r2SCAN meta-GGA gives InCuPtZr in F-43m, No. 216 a free-carrier plasma frequency of 3.19 eV, a vF,rms of 4.42 ×10⁵ m/s and a ρ0λ product of 22.4 ×10⁻¹⁶ Ω m².

r2SCAN meta-GGA predicts that CrSrN3 in Cmcm, No. 63 has a free-carrier plasma frequency of 1.05 eV, a vF,rms of 2.78 ×10⁵ m/s, a ρ0λ product of 136 ×10⁻¹⁶ Ω m², a plasma frequency along the direction where it is lowest of 0.76 eV, a largest principal plasma frequency of 1.45 eV and a best-axis ρλ of 80.2 ×10⁻¹⁶ Ω m².

r2SCAN+rVV10 predicts that SnHfSe4 in P2/m, No. 10 has a free-carrier plasma frequency of 0.95 eV, a vF,rms of 2.73 ×10⁵ m/s, a ρ0λ product of 169 ×10⁻¹⁶ Ω m², a plasma frequency along the direction where it is lowest of 0.81 eV, a largest principal plasma frequency of 1.05 eV and a best-axis ρλ of 130 ×10⁻¹⁶ Ω m².

r2SCAN+rVV10 gives CuCa in P6_3/mmc, No. 194 a free-carrier plasma frequency of 4.66 eV, a vF,rms of 6.49 ×10⁵ m/s, a ρ0λ product of 15.5 ×10⁻¹⁶ Ω m², a plasma frequency along the direction where it is lowest of 4.35 eV, a largest principal plasma frequency of 4.81 eV and a best-axis ρλ of 14.7 ×10⁻¹⁶ Ω m².

r2SCAN meta-GGA gives Sn4AuPd3Sr2 in P-4m2, No. 115 a free-carrier plasma frequency of 4.88 eV, a vF,rms of 7.03 ×10⁵ m/s, a ρ0λ product of 15.0 ×10⁻¹⁶ Ω m², a plasma frequency along the direction where it is lowest of 3.30 eV, a largest principal plasma frequency of 5.50 eV and a best-axis ρλ of 11.6 ×10⁻¹⁶ Ω m².

r2SCAN meta-GGA predicts that Al5Pd3Ca2 in Ibam, No. 72 has a free-carrier plasma frequency of 3.46 eV, a vF,rms of 4.55 ×10⁵ m/s, a ρ0λ product of 20.0 ×10⁻¹⁶ Ω m², a plasma frequency along the direction where it is lowest of 3.36 eV, a largest principal plasma frequency of 3.54 eV and a best-axis ρλ of 19.1 ×10⁻¹⁶ Ω m².

r2SCAN meta-GGA predicts that Zr4BS3 in Cmmm, No. 65 has a free-carrier plasma frequency of 3.67 eV, a vF,rms of 4.85 ×10⁵ m/s, a ρ0λ product of 19.6 ×10⁻¹⁶ Ω m², a plasma frequency along the direction where it is lowest of 2.59 eV, a largest principal plasma frequency of 5.05 eV and a best-axis ρλ of 11.8 ×10⁻¹⁶ Ω m².

r2SCAN meta-GGA predicts that Pt2CaNaP2 in Pmc2_1, No. 26 has a free-carrier plasma frequency of 2.71 eV, a vF,rms of 4.16 ×10⁵ m/s, a ρ0λ product of 28.9 ×10⁻¹⁶ Ω m², a plasma frequency along the direction where it is lowest of 2.35 eV, a largest principal plasma frequency of 2.98 eV and a best-axis ρλ of 23.9 ×10⁻¹⁶ Ω m².

r2SCAN meta-GGA predicts that Ga5PtY in P4/mmm, No. 123 has a free-carrier plasma frequency of 6.06 eV, a vF,rms of 8.87 ×10⁵ m/s, a ρ0λ product of 12.4 ×10⁻¹⁶ Ω m², a plasma frequency along the direction where it is lowest of 4.46 eV, a largest principal plasma frequency of 6.72 eV and a best-axis ρλ of 10.2 ×10⁻¹⁶ Ω m².

r2SCAN meta-GGA gives Zn5Sr2Si3 in P4mm, No. 99 a free-carrier plasma frequency of 4.03 eV, a vF,rms of 6.92 ×10⁵ m/s, a ρ0λ product of 22.6 ×10⁻¹⁶ Ω m², a plasma frequency along the direction where it is lowest of 2.12 eV, a largest principal plasma frequency of 4.70 eV and a best-axis ρλ of 17.1 ×10⁻¹⁶ Ω m².

r2SCAN meta-GGA gives Pd2MgBa in R-3m, No. 166 a free-carrier plasma frequency of 4.20 eV, a vF,rms of 6.66 ×10⁵ m/s, a ρ0λ product of 19.4 ×10⁻¹⁶ Ω m², a plasma frequency along the direction where it is lowest of 2.98 eV, a largest principal plasma frequency of 4.70 eV and a best-axis ρλ of 16.0 ×10⁻¹⁶ Ω m².

r2SCAN meta-GGA predicts that InY2Si in P2_1/m, No. 11 has a free-carrier plasma frequency of 3.20 eV, a vF,rms of 3.86 ×10⁵ m/s, a ρ0λ product of 19.6 ×10⁻¹⁶ Ω m², a plasma frequency along the direction where it is lowest of 1.82 eV, a largest principal plasma frequency of 4.59 eV and a best-axis ρλ of 9.63 ×10⁻¹⁶ Ω m².

r2SCAN meta-GGA gives Pd5CaSb3 in Cmcm, No. 63 a free-carrier plasma frequency of 2.71 eV, a vF,rms of 3.88 ×10⁵ m/s, a ρ0λ product of 28.4 ×10⁻¹⁶ Ω m², a plasma frequency along the direction where it is lowest of 2.14 eV, a largest principal plasma frequency of 3.35 eV and a best-axis ρλ of 19.8 ×10⁻¹⁶ Ω m².

r2SCAN+U predicts that FeBa2O4 in I4/mmm, No. 139 has a free-carrier plasma frequency of 2.13 eV, a vF,rms of 5.56 ×10⁵ m/s, a ρ0λ product of 61.6 ×10⁻¹⁶ Ω m², a plasma frequency along the direction where it is lowest of 0.32 eV, a largest principal plasma frequency of 2.60 eV and a best-axis ρλ of 41.5 ×10⁻¹⁶ Ω m².

r2SCAN meta-GGA predicts that CoFe2Mn6 in P2_1/m, No. 11 has a free-carrier plasma frequency of 1.60 eV, a vF,rms of 1.67 ×10⁵ m/s, a ρ0λ product of 35.3 ×10⁻¹⁶ Ω m², a plasma frequency along the direction where it is lowest of 0.86 eV, a largest principal plasma frequency of 2.40 eV and a best-axis ρλ of 17.0 ×10⁻¹⁶ Ω m².

r2SCAN meta-GGA predicts that ordered Hf2CoAs0.5P0.5 in Pm, No. 6 has a free-carrier plasma frequency of 3.43 eV, a vF,rms of 3.61 ×10⁵ m/s, a ρ0λ product of 16.2 ×10⁻¹⁶ Ω m², a plasma frequency along the direction where it is lowest of 2.65 eV, a largest principal plasma frequency of 3.86 eV and a best-axis ρλ of 13.5 ×10⁻¹⁶ Ω m².